- PbGeAs2 (space group I-42d): PET-OMAD-S (machine-learned potential) unit cell volume (16 atoms) 421.4 Å³
- L10 PtCr (space group P4/mmm): PBE unit cell volume 28.44 Å³, number of formula units Z 1, volume per atom 14.22 Å³
- MgSb2O4 (space group P42/mbc): HSE06 unit cell volume 433.7 Å³, number of formula units Z 4
- calcium magnesium copper arsenide (Ca3Mg2Cu2As4) (space group P-3m1): PBEsol unit cell volume 229.4 Å³, number of atoms in the cell 11, volume per atom 20.85 Å³
- SrPbSc4O8 (space group Amm2): PBE unit cell volume (28 atoms) 365.6 Å³, volume per atom 13.06 Å³
- ZrTaNb9 (space group Cm): MACE-MPA-0 (machine-learned potential) unit cell volume 411.0 Å³, number of atoms in the cell 22, volume per atom 18.68 Å³
- PdP4S5 (space group P42/mnm): r2SCAN unit cell volume 1012 Å³, number of atoms in the cell 40, volume per atom 25.30 Å³
- barium tungsten oxide (Ba3W2O9) (space group R-3c): r2SCAN unit cell volume (hexagonal axes, 84 atoms) 1251 Å³
- Co4Sc3LaGe2Si2 (space group I4mm): SevenNet-0 (machine-learned potential) unit cell volume (24 atoms) 412.1 Å³
- gadolinium nickel antimonide (GdNiSb2) (space group P4/nmm): r2SCAN unit cell volume 180.8 Å³, number of atoms in the cell 8, volume per atom 22.60 Å³
- GaInO3 II: r2SCAN unit cell volume 115.8 Å³, number of formula units Z 2
- intermetallic Sc2ZnIn (space group Fm-3m): BEEF-vdW unit cell volume 335.9 Å³, number of atoms in the cell 16